{"compound": "orthorhombic CdFe₂S₄", "space_group": "Pban, orthorhombic", "method": "r2SCAN meta-GGA", "magnetic moment per atom [μB per atom]": 0.0}
{"compound": "tetragonal SrNi₂Sb₂", "space_group": "I4/mmm, tetragonal", "method": "r2SCAN meta-GGA", "magnetic moment per atom [μB per atom]": 0.0}
{"compound": "Rb3CuF5", "space_group": "I4/mcm", "method": "r2SCAN meta-GGA", "remark": "the magnetic order is undecided", "magnetic moment per atom [μB per atom]": 0.1}
{"compound": "triclinic potassium tetracyanopalladate(II)", "space_group": "P-1, triclinic", "method": "HSE06 hybrid DFT", "magnetic moment per atom [μB per atom]": 0.0}
{"compound": "tetragonal Ba₂SrMoO₆", "space_group": "I4/m, tetragonal", "method": "r2SCAN meta-GGA", "magnetic moment per atom [μB per atom]": 0.0}
{"compound": "orthorhombic auric oxide", "space_group": "Fdd2, orthorhombic", "method": "r²SCAN+rVV10", "magnetic moment per atom [μB per atom]": 0.0}
{"compound": "orthorhombic LiCaGe₂", "space_group": "Pnma, orthorhombic", "method": "DFT (PBEsol)", "magnetic moment per atom [μB per atom]": 0.0}
{"compound": "CrO2", "space_group": "I-42d", "method": "r²SCAN+U", "magnetic moment per atom [μB per atom]": 0.7, "observed": "CrO2 (rutile, P42/mnm): saturation moment per atom = 0.67 μB (magnetization)"}
{"compound": "hexagonal SrPt", "space_group": "P6₃/mmc, hexagonal", "method": "r2SCAN meta-GGA", "magnetic moment per atom [μB per atom]": 0.0}
{"compound": "Ga3Si5P2", "space_group": "Pmm2", "method": "r2SCAN meta-GGA", "magnetic moment per atom [μB per atom]": 0.0}
{"compound": "orthorhombic LiFeP", "space_group": "Pnma, orthorhombic", "method": "r2SCAN meta-GGA", "magnetic moment per atom [μB per atom]": 0.0}
{"compound": "tetragonal CsOs₂B₂", "space_group": "I4/mmm, tetragonal", "method": "r²SCAN+rVV10", "magnetic moment per atom [μB per atom]": 0.0}
{"compound": "tetragonal K₄Te₃", "space_group": "P4/mmm, tetragonal", "method": "r²SCAN+rVV10", "magnetic moment per atom [μB per atom]": 0.0}
{"compound": "cubic LiDyRhBi", "space_group": "F-43m, cubic", "method": "r2SCAN meta-GGA", "remark": "4f moments left out", "magnetic moment per atom [μB per atom]": 0.0}
{"compound": "cubic lithium zinc antimonide", "method": "r2SCAN meta-GGA", "magnetic moment per atom [μB per atom]": 0.0}
{"compound": "tetragonal RbTlS", "space_group": "I-4m2, tetragonal", "method": "DFT (PBE)", "magnetic moment per atom [μB per atom]": 0.0}
{"compound": "tetragonal PtCdGa", "space_group": "P4/nmm, tetragonal", "method": "r2SCAN meta-GGA", "magnetic moment per atom [μB per atom]": 0.0}
{"compound": "rhombohedral Eu₂BN₂I", "space_group": "R-3m, rhombohedral", "method": "r2SCAN meta-GGA", "remark": "the magnetic order is undecided", "magnetic moment per atom [μB per atom]": 2.3}
{"compound": "tetragonal Cs₂Mn₂AsN", "space_group": "P4mm, tetragonal", "method": "r2SCAN meta-GGA", "magnetic moment per atom [μB per atom]": 0.0}
{"compound": "VSeCl", "space_group": "I-4m2", "method": "r2SCAN meta-GGA", "magnetic moment per atom [μB per atom]": 0.7}
{"compound": "BaAg2O4", "space_group": "I41/a", "method": "r2SCAN meta-GGA", "magnetic moment per atom [μB per atom]": 0.0}
{"compound": "SrMg2Pd", "space_group": "Cmcm", "method": "r²SCAN+rVV10", "magnetic moment per atom [μB per atom]": 0.0}
{"compound": "La2Ir2Zn", "space_group": "P4/mbm", "method": "r2SCAN meta-GGA", "magnetic moment per atom [μB per atom]": 0.0}
{"compound": "TaPt2", "space_group": "Cmcm", "method": "r2SCAN meta-GGA", "magnetic moment per atom [μB per atom]": 0.0}